compound & symmetry & case & method & result & lab value \\
\hline
Mg$_3$AgIn$_{12}$ & No. 123 & - & r²SCAN & distance to the convex hull 33 meV atom⁻¹; cohesive energy (E$_{coh}$) 2.34 eV per atom; D(E$_F$) 0.40 per eV per atom; γ$_{band}$ 14.9 mJ/(mol K²); mass density 6.72 g/cc & - \\
V$_2$In & No. 139 & - & PBEsol+DMFT & electronic specific heat coefficient 6.837 mJ/(mol K²) & - \\
Hg$_2$P$_3$Cl & No. 15 & - & r²SCAN & S$_{vib}$ at 50 K 42.0 J/(mol K); S$_{vib}$ at 100 K 91.2 J/(mol K); S$_{vib}$ at 200 K 163.8 J/(mol K); S$_{vib}$ at 298 K 215.4 J/(mol K); S$_{vib}$ at 600 K 313.8 J/(mol K); S$_{vib}$ at 1000 K 388.8 J/(mol K) & - \\
BaMgSb$_2$ & No. 139 & - & r2SCAN+rVV10 & distance to the convex hull 8 meV atom⁻¹; cohesive energy (E$_{coh}$) 3.34 eV per atom; D(E$_F$) 0.16 per eV per atom; γ$_{band}$ 1.52 mJ/(mol K²); mass density 5.25 g/cc; heat of formation with spin-orbit effects included -0.932 eV per atom & - \\
TiSnS$_2$Se$_2$ & No. 8 & -2.4% uniaxial strain along [010] & PBEsol+DMFT & electronic specific heat coefficient 2.718 mJ/(mol K²) & - \\
Hf$_2$V$_3$Pt & No. 166 & - & PBEsol+DMFT & electronic specific heat coefficient 14.166 mJ/(mol K²) & - \\
Ni(NO3)2·2H2O & P21/c & - & harmonic phonons (r2SCAN+U+rVV10, with PBEsol+U's Born charges) & first phononic bandgap edge ratio f$_{upper}$/f$_{lower}$ from r2SCAN+U (1 when there is no gap) 1.04; phonon zero-point energy E$_{ZP}$ from r2SCAN with a Hubbard U correction 157.9 meV atom⁻¹; phonon entropy at 298 K calculated with r²SCAN+U 222 J/(mol K); C$_V$ at 298 K (harmonic, r²SCAN+U) 207 J/(mol K) & - \\
CsTeCl$_6$ & No. 166 & - & r2SCAN+rVV10 & distance to the convex hull 57 meV atom⁻¹; cohesive energy (E$_{coh}$) 2.52 eV per atom; D(E$_F$) 0.41 per eV per atom; γ$_{band}$ 7.76 mJ/(mol K²); mass density 3.07 g/cc; heat of formation with spin-orbit effects included -1.121 eV per atom & - \\
LiHF2 & R-3m & - & r²SCAN & S$_{vib}$ at 50 K 2.8 J/(mol K); S$_{vib}$ at 100 K 14.8 J/(mol K); S$_{vib}$ at 200 K 42.8 J/(mol K); S$_{vib}$ at 298 K 66.0 J/(mol K); S$_{vib}$ at 600 K 117.6 J/(mol K); S$_{vib}$ at 1000 K 162.4 J/(mol K) & standard entropy = 17 cal/(mol K) (298 K) \\
V2Fe3Ge2 & R3m & - & r²SCAN & S$_{vib}$ at 50 K 4.9 J/(mol K); S$_{vib}$ at 100 K 32.9 J/(mol K); S$_{vib}$ at 200 K 105.7 J/(mol K); S$_{vib}$ at 298 K 163.8 J/(mol K); S$_{vib}$ at 600 K 278.6 J/(mol K); S$_{vib}$ at 1000 K 366.1 J/(mol K) & - \\
VFe$_3$ & No. 221 & - & PBEsol+DMFT & electronic specific heat coefficient 49.36 mJ/(mol K²) & - \\
Mg2Cu3S4Te & R3m & -3% uniaxial strain along [0001] & PBEsol+DMFT & electronic specific heat coefficient 14.47 mJ/(mol K²) & - \\